At the r2SCAN+U level, V3O5 in P21/c, no. 14 shows a conventional cell volume of 359.0 Å³ and a number of atoms in the cell of 32. At the r2SCAN+U level, MoHgO4 in Cmcm, no. 63 shows a conventional cell volume of 407.5 Å³ and a number of formula units Z of 4. According to SevenNet-l3i5 (machine-learned potential), Al5CoTaTi in P4/mmm, no. 123 has a cell volume of 121.6 Å³ and a number of atoms in the cell of 8. According to r2SCAN meta-GGA, Cu2MgLa in R-3m, no. 166 has a unit cell volume (hexagonal axes, 12 atoms) of 250.8 Å³ and a volume per atom of 20.90 Å³. At the TM level, rocksalt MgTe shows a unit cell volume (Z = 4) of 204.7 Å³. At the r2SCAN meta-GGA level, Ni13Tm4C4 in Cmmm, no. 65 shows a unit cell volume of 519.5 Å³ and a number of atoms in the cell of 42. According to DFT (PBEsol), Sn3Co2Zr3 in P-62m, no. 189 has a unit cell volume of 148.2 Å³ and a number of formula units Z of 1. At the PET-OMAD-S (machine-learned potential) level, alpha-PbO2-type GeO2 in Pbcn shows a unit-cell volume of 110.7 Å³, a number of atoms in the cell of 12 and a volume per atom of 9.223 Å³. According to r2SCAN+SOC, MgTl2GeS4 in I-42m, no. 121 has a unit cell volume (16 atoms) of 392.6 Å³. At the GFN1-xTB (tight binding) level, InB3N4 in Amm2 (remark: doubtful: it relaxed to a cell whose proportions differ from the given one's by over 8%) shows a unit-cell volume of 191.0 Å³, a number of atoms in the cell of 16 and a volume per atom of 11.94 Å³. At the r2SCAN meta-GGA level, Ta9S5 in Aem2 shows a cell volume V of 2015 Å³ and a number of formula units Z of 8. At the r2SCAN+rVV10 level, Y2RbAsS2 in P-3m1, no. 164 shows a volume of the unit cell (6 atoms) of 157.4 Å³. According to r2SCAN+rVV10, GeTeSe in C2/m has a conventional cell volume of 387.7 Å³ and a number of formula units Z of 4. At the SG4 level, Zn2SrBaSi2 in P-3m1, no. 164 shows a cell volume V of 146.8 Å³, a number of formula units Z of 1 and a volume per atom of 24.46 Å³. At the SG4 level, Cu2GeS2Te in Cm, no. 8 shows a cell volume V of 243.1 Å³ and a number of atoms in the cell of 12. According to r2SCAN meta-GGA, Cu2SrSiS4 in I-42m, no. 121 has a unit cell volume (16 atoms) of 315.6 Å³. At the GFN1-xTB (tight binding) level, AlGa5N6 in P3m1, no. 156 shows a volume of the unit cell (12 atoms) of 154.3 Å³ and a volume per atom of 12.86 Å³. At the r2SCAN meta-GGA level, CaSrGe4 in F-43m, no. 216 shows a conventional cell volume of 557.8 Å³, a number of formula units Z of 4 and a volume per atom of 23.24 Å³. At the DFT (PBEsol) level, InPt in Pm-3m, no. 221 shows a volume of the unit cell of 34.87 Å³ and a number of formula units Z of 1. According to r2SCAN meta-GGA, MoV4 in R-3m, no. 166 has a cell volume V (hexagonal axes, Z = 3) of 205.4 Å³. According to r2SCAN+D4, SiPCl in Pmn21, no. 31 has a cell volume of 137.3 Å³ and a number of atoms in the cell of 6. According to r2SCAN meta-GGA, PbMgSe2 in C2/m has a unit cell volume (Z = 4) of 401.1 Å³. At the PET-OMAD-S (machine-learned potential) level, B2NP in R3m, no. 160 shows a unit cell volume (hexagonal axes, 12 atoms) of 104.2 Å³ and a volume per atom of 8.680 Å³. At the SevenNet-l3i5 (machine-learned potential) level, NbRu2IrO8 in Cmm2 shows a cell volume of 268.9 Å³, a number of atoms in the cell of 24 and a volume per atom of 11.20 Å³. At the SCAN level, Mo2GaC in P-6m2 shows a unit-cell volume (Z = 1) of 51.72 Å³. At the DFT (PBEsol) level, AlScGaInO6 in R3, no. 146 shows a volume of the conventional unit cell (hexagonal axes) of 318.3 Å³ and a number of atoms in the cell of 30. According to r2SCAN meta-GGA, FePd3Al4 in P4/mmm has a unit cell volume (Z = 1) of 107.8 Å³ and a volume per atom of 13.48 Å³. According to r2SCAN+D4, GaP in R-3m, no. 166 has a volume of the unit cell (hexagonal axes) of 240.8 Å³ and a number of atoms in the cell of 12. According to PBE+D3(BJ), TeS2 in C2 has a unit cell volume of 147.9 Å³ and a number of atoms in the cell of 6. According to WC, NiSn in P63/mmc has a unit cell volume of 67.13 Å³, a number of formula units Z of 2 and a volume per atom of 16.78 Å³. At the rSCAN level, CuWTaTi in F-43m, no. 216 shows a unit cell volume of 249.4 Å³ and a number of formula units Z of 4. According to DFT (PBEsol), GaBNSb in Pmc21, no. 26 has a unit-cell volume of 129.1 Å³ and a number of formula units Z of 2.